Computed values

Compound & Space group & Functional & Elastic constant (C44) [GPa] & Elastic constant (C55) [GPa] & Elastic constant (C66) [GPa] & Elastic constant (C14) [GPa] & Elastic constant (C15) [GPa] & Elastic constant (C16) [GPa] \\
\hline
triclinic C$_{14}$H$_{15}$NO$_{2}$ & P-1, no. 2 & r²SCAN+rVV10 & 7.9 & 2.0 & 2.4 & 1.4 & 1.6 & -0.5 \\